| Compound | Symmetry | Theory | Result |
|---|---|---|---|
| Ti-V-W compound TiV₃W₄ | No. 47 | DFT (r2SCAN) | states at the Fermi level per eV per atom of its element (Ti 3d) 1.15; states at the Fermi level per eV per atom of its element (V 3d) 0.86; states at the Fermi level per eV per atom of its element (W 5d) 0.83 |
| Cu4Au4Sn | I4/m | DFT (r2SCAN) | states at the Fermi level per eV per atom of its element (Cu 3d) 0.12; states at the Fermi level per eV per atom of its element (Au 5d) 0.10; states at the Fermi level per eV per atom of its element (Sn 5s) 0.083; states at the Fermi level per eV per atom of its element (Sn 5p) 0.56 |
| magnesium copper phosphide (MgCu₃P₂) | No. 12 | DFT (r2SCAN) | states at the Fermi level per eV per atom of its element (Cu 3d) 0.083; states at the Fermi level per eV per atom of its element (P 3p) 0.23 |
| Y-Ir-Ga compound Y₂IrGa₃ | No. 8 | DFT (r2SCAN) | states at the Fermi level per eV per atom of its element (Y 4d) 0.74; states at the Fermi level per eV per atom of its element (Ir 5d) 0.49; states at the Fermi level per eV per atom of its element (Ga 4s) 0.041; states at the Fermi level per eV per atom of its element (Ga 4p) 0.35 |
| barium strontium magnesium oxide (BaSr₂MgO) | No. 123 | r²SCAN+rVV10 | states at the Fermi level per eV per atom of its element (Ba 5d) 0.88; states at the Fermi level per eV per atom of its element (Sr 4d) 0.65; states at the Fermi level per eV per atom of its element (O 2p) 0.014 |
| Co-Rh-Pt compound CoRh₆Pt₂ | No. 12 | DFT (r2SCAN) | states at the Fermi level per eV per atom of its element (Co 3d) 1.06; states at the Fermi level per eV per atom of its element (Rh 4d) 1.23; states at the Fermi level per eV per atom of its element (Pt 5d) 0.94 |
| SrNiIr2Ga4 | R-3m | DFT (r2SCAN) | states at the Fermi level per eV per atom of its element (Sr 4d) 0.41; states at the Fermi level per eV per atom of its element (Ni 3d) 0.48; states at the Fermi level per eV per atom of its element (Ir 5d) 0.49; states at the Fermi level per eV per atom of its element (Ga 4s) 0.038; states at the Fermi level per eV per atom of its element (Ga 4p) 0.25 |
| Sr-Pt-Sn compound SrPt₄Sn₁₂ | No. 204 | DFT (r2SCAN) | states at the Fermi level per eV per atom of its element (Sr 4d) 0.29; states at the Fermi level per eV per atom of its element (Pt 5d) 0.13; states at the Fermi level per eV per atom of its element (Sn 5s) 0.042; states at the Fermi level per eV per atom of its element (Sn 5p) 0.49 |
| silver gold germanide (Ag₅Au₂Ge) | No. 55 | DFT (r2SCAN) | states at the Fermi level per eV per atom of its element (Ag 4d) 0.050; states at the Fermi level per eV per atom of its element (Au 5d) 0.096; states at the Fermi level per eV per atom of its element (Ge 4s) 0.096; states at the Fermi level per eV per atom of its element (Ge 4p) 0.69 |
| Sr-Pt-Au-Al compound Sr₂PtAu₃Al₄ | No. 115 | DFT (r2SCAN) | states at the Fermi level per eV per atom of its element (Sr 4d) 0.58; states at the Fermi level per eV per atom of its element (Pt 5d) 0.28; states at the Fermi level per eV per atom of its element (Au 5d) 0.094; states at the Fermi level per eV per atom of its element (Al 3p) 0.55 |
| Ir₃La₈Te₄S | No. 166 | r²SCAN+rVV10 | states at the Fermi level per eV per atom of its element (La 5d) 1.00; states at the Fermi level per eV per atom of its element (La 4f) 0.095; states at the Fermi level per eV per atom of its element (Ir 5d) 0.14; states at the Fermi level per eV per atom of its element (Te 5s) 0.012; states at the Fermi level per eV per atom of its element (Te 5p) 0.14; states at the Fermi level per eV per atom of its element (S 3p) 0.11 |
| Ag-Zn-Al compound Ag₂ZnAl₂ | No. 15 | DFT (r2SCAN) | states at the Fermi level per eV per atom of its element (Ag 4d) 0.046; states at the Fermi level per eV per atom of its element (Zn 3d) 0.008; states at the Fermi level per eV per atom of its element (Al 3p) 0.26 |
| Zr6AgTe2 | P-62m | DFT (r2SCAN) | states at the Fermi level per eV per atom of its element (Zr 4d) 0.66; states at the Fermi level per eV per atom of its element (Ag 4d) 0.18; states at the Fermi level per eV per atom of its element (Te 5s) 0.010; states at the Fermi level per eV per atom of its element (Te 5p) 0.047 |
| Sc-Pt-Au compound Sc₆PtAu₅ | No. 71 | DFT (r2SCAN) | states at the Fermi level per eV per atom of its element (Sc 3d) 0.71; states at the Fermi level per eV per atom of its element (Pt 5d) 0.19; states at the Fermi level per eV per atom of its element (Au 5d) 0.094 |
| Mg-Ru-Pt-Sn compound Mg₃Ru₂PtSn₃ | No. 189 | DFT (r2SCAN) | states at the Fermi level per eV per atom of its element (Ru 4d) 0.83; states at the Fermi level per eV per atom of its element (Pt 5d) 0.13; states at the Fermi level per eV per atom of its element (Sn 5s) 0.047; states at the Fermi level per eV per atom of its element (Sn 5p) 0.39 |
| Ir2HfSn | P63/mmc | DFT (r2SCAN) | states at the Fermi level per eV per atom of its element (Hf 5d) 0.57; states at the Fermi level per eV per atom of its element (Ir 5d) 0.62; states at the Fermi level per eV per atom of its element (Sn 5s) 0.021; states at the Fermi level per eV per atom of its element (Sn 5p) 0.42 |
| palladium antimonide (PdSb₄) | No. 14 | r²SCAN+rVV10 | states at the Fermi level per eV per atom of its element (Pd 4d) 0.27; states at the Fermi level per eV per atom of its element (Sb 5s) 0.064; states at the Fermi level per eV per atom of its element (Sb 5p) 0.29 |
| Fe3Rh3Pd2 | Immm | DFT (r2SCAN) | states at the Fermi level per eV per atom of its element (Fe 3d) 0.62; states at the Fermi level per eV per atom of its element (Rh 4d) 0.29; states at the Fermi level per eV per atom of its element (Pd 4d) 0.45 |
| Lu₅Si₃O | No. 140 | DFT (r2SCAN) | states at the Fermi level per eV per atom of its element (Lu 5d) 0.74; states at the Fermi level per eV per atom of its element (Lu 4f) 0.002; states at the Fermi level per eV per atom of its element (Si 3p) 0.096; states at the Fermi level per eV per atom of its element (O 2p) 0.046 |
| Sr6RhPt | Amm2 | r²SCAN+rVV10 | states at the Fermi level per eV per atom of its element (Sr 4d) 0.54; states at the Fermi level per eV per atom of its element (Rh 4d) 0.32; states at the Fermi level per eV per atom of its element (Pt 5d) 0.092 |
| Sc-Fe-Ag compound Sc₆Fe₂Ag | No. 71 | DFT (r2SCAN) | states at the Fermi level per eV per atom of its element (Sc 3d) 1.01; states at the Fermi level per eV per atom of its element (Fe 3d) 0.74; states at the Fermi level per eV per atom of its element (Ag 4d) 0.056 |
| Sc-Tl compound ScTl | No. 123 | DFT (r2SCAN) | states at the Fermi level per eV per atom of its element (Sc 3d) 0.88; states at the Fermi level per eV per atom of its element (Tl 6s) 0.031; states at the Fermi level per eV per atom of its element (Tl 6p) 0.21 |
| Sc5Au4In | P4/mmm | DFT (r2SCAN) | states at the Fermi level per eV per atom of its element (Sc 3d) 0.85; states at the Fermi level per eV per atom of its element (Au 5d) 0.092; states at the Fermi level per eV per atom of its element (In 5s) 0.025; states at the Fermi level per eV per atom of its element (In 5p) 0.27 |
| manganese cobalt silicide (MnCoSi₂) | No. 4 | DFT (r2SCAN) | states at the Fermi level per eV per atom of its element (Mn 3d) 0.59; states at the Fermi level per eV per atom of its element (Co 3d) 0.44; states at the Fermi level per eV per atom of its element (Si 3p) 0.053 |
| strontium ruthenium arsenide (SrRu₂As₂) | No. 139 | DFT (r2SCAN) | states at the Fermi level per eV per atom of its element (Sr 4d) 0.12; states at the Fermi level per eV per atom of its element (Ru 4d) 0.46; states at the Fermi level per eV per atom of its element (As 4s) 0.036; states at the Fermi level per eV per atom of its element (As 4p) 0.20 |
| hafnium nickel silicide (HfNi₆Si₄) | No. 187 | DFT (r2SCAN) | states at the Fermi level per eV per atom of its element (Hf 5d) 1.29; states at the Fermi level per eV per atom of its element (Ni 3d) 0.72; states at the Fermi level per eV per atom of its element (Si 3p) 0.31 |
| Sc-Pd-Au compound Sc₃Pd₂Au₂ | No. 12 | DFT (r2SCAN) | states at the Fermi level per eV per atom of its element (Sc 3d) 0.94; states at the Fermi level per eV per atom of its element (Pd 4d) 0.15; states at the Fermi level per eV per atom of its element (Au 5d) 0.096 |
| La2RhZn3Ga4 | P-4m2 | DFT (r2SCAN) | states at the Fermi level per eV per atom of its element (La 5d) 0.87; states at the Fermi level per eV per atom of its element (La 4f) 0.093; states at the Fermi level per eV per atom of its element (Rh 4d) 0.96; states at the Fermi level per eV per atom of its element (Zn 3d) 0.017; states at the Fermi level per eV per atom of its element (Ga 4s) 0.047; states at the Fermi level per eV per atom of its element (Ga 4p) 0.45 |
| magnesium iridium boride (MgIrB₄) | No. 55 | DFT (r2SCAN) | states at the Fermi level per eV per atom of its element (Ir 5d) 0.26; states at the Fermi level per eV per atom of its element (B 2p) 0.097 |
| Ta-Co-Au compound TaCo₄Au | No. 216 | DFT (r2SCAN) | states at the Fermi level per eV per atom of its element (Ta 5d) 0.34; states at the Fermi level per eV per atom of its element (Co 3d) 1.24; states at the Fermi level per eV per atom of its element (Au 5d) 0.12 |
| YNi2Zn5 | Immm | DFT (r2SCAN) | states at the Fermi level per eV per atom of its element (Y 4d) 0.77; states at the Fermi level per eV per atom of its element (Ni 3d) 0.49; states at the Fermi level per eV per atom of its element (Zn 3d) 0.009 |
| yttrium aluminum germanide (Y₃Al₂Ge₄) | No. 12 | DFT (r2SCAN) | states at the Fermi level per eV per atom of its element (Y 4d) 0.67; states at the Fermi level per eV per atom of its element (Al 3p) 0.15; states at the Fermi level per eV per atom of its element (Ge 4s) 0.015; states at the Fermi level per eV per atom of its element (Ge 4p) 0.17 |